At the r2SCAN+rVV10 level, orthorhombic Sb2S3 (100)/cubic AlAs (110) shows a work of separation (WoS) of 0.40 J/m^2, a minimum interfacial distance of 2.40 Å and an interfacial dipole shift of -0.86 eV.

According to r2SCAN meta-GGA, CsAuC2 [P4/mmm] has a mean Bader basin volume V_Bader of Cs of 41.3 Å^3, a mean Bader basin volume V_Bader of Au of 41.7 Å^3 and a mean Bader basin volume V_Bader of C of 16.6 Å^3.